Crystal, Space group, System, Theory, Remark, Result
Pa3P4, I-43d, -, r2SCAN, -, shear modulus G 65.7 GPa; Young's modulus 169 GPa; Poisson ratio (ν) 0.29; D_calc 9.52 g/cm³; K 134 GPa; Ranganathan–Ostoja-Starzewski anisotropy index 0.00
C18H10S4, P-1, at 2 GPa, r2SCAN+D3(BJ), -, electron effective mass m* 0.99 m₀
SnPbSSe, Cm, "arsenic dopant on a selenium site (next to 2 Pb and 3 Sn), 1 in every 6 substituted", LDA, -, ΔE_sub 1.4 eV
MgSbSe2I, C2/m, "+1.6% strain along the [100] axis, no transverse cell relaxation", PBEsol, -, lowest zone-center optical phonon frequency (negative if imaginary) 39.60 cm^-1; average electronic part of the relative permittivity 9.621; long-wavelength refractive index n_∞ averaged over polarisation directions 3.102
V2Ni2Pd, P4/mbm, -, r2SCAN, -, volume 13 Å³/atom
Pt6Sr2GeP, Pmmn, -, r2SCAN, -, average volume of strontium atoms by Bader partitioning 17.2 Å³; average volume of platinum atoms by Bader partitioning 22.3 Å³; average volume of germanium atoms by Bader partitioning 15.2 Å³; average volume of phosphorus atoms by Bader partitioning 13.7 Å³
Ba2SeTe, P4/mmm, -, PBEsol, without LO-TO splitting, highest phonon wavenumber at q = 0 (without LO–TO splitting) 123 cm^-1
La2YSe3, Fddd, -, r2SCAN+rVV10, -, Drude plasma energy ħΩ_p 4.46 eV; root-mean-square Fermi velocity 5.82 ×10⁵ m/s; figure of merit ρ_0λ 15.7 ×10⁻¹⁶ Ω m²; minimum plasma energy ħω_p 4.43 eV; highest plasma frequency ω_p in any direction 4.50 eV; electrical resistivity times electron mean free path (ρ·λ) for transport along the best axis 15.1 ×10⁻¹⁶ Ω m²
Pu3Tl2TeO12, C2, -, r2SCAN, -, crystal binding energy relative to isolated atoms 4.90 eV per atom; D_calc 7.42 g/cm³; heat of formation with spin-orbit effects included -2.154 eV per atom
CoZnP2O7, P2_1/c, evaluated at temperature T = 600 K, r2SCAN+U, -, frequency at 50% cumulative lattice thermal conductivity 60 cm^-1; frequency at 90% cumulative lattice thermal conductivity 247 cm^-1
HfO2, P4_2/nmc, uniaxial strain ∥ [001]: +1.5%, r2SCAN, -, strain energy per atom 2.109 meV atom⁻¹; axial stress under uniaxial loading (tensile positive) 4.380 GPa
NbGe2/O-terminated diamond (110), -, -, r2SCAN with HSE06 band edges, this method failed its lab check, Schottky barrier Φ_n 3.97 eV; Schottky barrier Φ_p 1.33 eV